| Crystal | Symmetry | Case | Theory | Heat-carrier mean free path (median) [nm] | Median speed of heat-carrying phonons [km s⁻¹] | κ-weighted median phonon relaxation time [ps] |
|---|---|---|---|---|---|---|
| SSeZr | P2_1/m, #11 | at 300 kelvin | r²SCAN+rVV10 | 59 | 3.0 | 22 |